| Compound | Symmetry | Theory | Remark | Result |
|---|---|---|---|---|
| Os₅Mo₂Th₃ | P4/mmm | r2SCAN meta-GGA | - | volume of the unit cell 191.1 Å³; number of atoms in the cell 10 |
| Cu₃Li | I4/mmm | r2SCAN meta-GGA | - | volume of the unit cell (8 atoms) 92.87 Å³ |
| TiZr₂HfO₈ | Pmm2 | MACE-MPA-0 (machine-learned potential) | - | volume of the unit cell (12 atoms) 135.4 Å³; volume per atom 11.29 Å³ |
| NbWC | R3m | SevenNet-l3i5 (machine-learned potential) | - | volume of the unit cell (hexagonal axes, 9 atoms) 122.7 Å³ |
| Ta2Ir5Mn | Amm2 | DFT (PBEsol) | - | volume of the unit cell (16 atoms) 231.1 Å³ |
| Rb₃Cl₂I | P-6m2 | optB88-vdW | - | volume of the unit cell 234.8 Å³; number of atoms in the cell 6 |
| tin dioxide | P6₃mc | r2SCAN+D3(BJ) | - | volume of the unit cell (Z = 2) 77.18 Å³; volume per atom 12.86 Å³ |
| NiAs-type SnPt | - | DFT (PBE) | - | volume of the unit cell 83.52 Å³; number of formula units Z 2 |
| Cr6C | C2/m | r2SCAN meta-GGA | - | volume of the unit cell (Z = 4) 292.6 Å³ |
| Li5BiO | Pna21 | r2SCAN+rVV10 | - | volume of the unit cell 422.5 Å³; number of formula units Z 4 |
| anti-NiAs-type niobium nitride | - | DFT (PBE) | - | volume of the unit cell (Z = 2) 42.85 Å³ |
| boron antimonide | P4₂/mnm | SOGGA | - | volume of the unit cell 149.8 Å³; number of atoms in the cell 8; volume per atom 18.72 Å³ |
| Al₂GaPd₂ | C2/m | r2SCAN meta-GGA | - | volume of the unit cell (10 atoms) 159.8 Å³ |
| Al₄AuCa | Cmcm | r2SCAN meta-GGA | - | volume of the unit cell 460.6 Å³; number of formula units Z 4 |
| Ni₄Pt₃Co₂ | C2/m | DFT (PBEsol) | - | volume of the unit cell 217.9 Å³; number of formula units Z 2 |
| PtSnTiSe₆ | P312 | rVV10 | - | volume of the unit cell 220.7 Å³; number of atoms in the cell 9; volume per atom 24.52 Å³ |
| cinnabar-type mercury telluride | - | r2SCAN+D4 | - | volume of the unit cell (Z = 3) 188.9 Å³ |
| Si6GeC5 | P31m | DFT (PBEsol) | - | volume of the unit cell (12 atoms) 140.7 Å³ |
| Hg5S3Te2 | I-4m2 | rVV10 | - | volume of the unit cell 622.8 Å³; number of atoms in the cell 20; volume per atom 31.14 Å³ |
| W₂VNb | Fm-3m | DFT (PBEsol) | - | volume of the unit cell 245.7 Å³; number of formula units Z 4; volume per atom 15.36 Å³ |
| WTi₃ | P2₁/m | r2SCAN meta-GGA | - | volume of the unit cell (8 atoms) 134.5 Å³ |
| PtK₃O₂ | P4₂/mnm | DFT (PBE) | - | volume of the unit cell 280.5 Å³; number of atoms in the cell 12 |
| Ba₃GeO | Imma | HSE06 hybrid DFT | - | volume of the unit cell (20 atoms) 619.3 Å³ |
| Ag₂V | P6/mmm | SevenNet-0 (machine-learned potential) | not the ground state | volume of the unit cell (Z = 1) 50.27 Å³ |
| half-Heusler BiPtLu | - | r2SCAN meta-GGA | - | volume of the unit cell 290.3 Å³; number of atoms in the cell 12 |
| Hf₈Ba₇KN₁₆ | Amm2 | r2SCAN meta-GGA | - | volume of the unit cell 1146 Å³; number of formula units Z 2; volume per atom 17.90 Å³ |
| NaKRbSb | P6₃mc | HSEsol | - | volume of the unit cell 306.9 Å³; number of formula units Z 2 |
| paraelectric antimony sulfoiodide | - | HSEsol | - | volume of the unit cell (12 atoms) 353.0 Å³ |
| HfTa₄VC₆ | P-3m1 | DFT (PBEsol) | - | volume of the unit cell (Z = 1) 129.4 Å³; volume per atom 10.78 Å³ |
| h-boron nitride | - | rev-vdW-DF2 | - | volume of the unit cell (4 atoms) 35.72 Å³ |
| K3Ta2AsS11 | Cc | optB86b-vdW | - | volume of the unit cell 1649 Å³; number of atoms in the cell 68 |
| tetragonal spinel iron chromite | - | r2SCAN+U | - | volume of the unit cell 296.2 Å³; number of formula units Z 4 |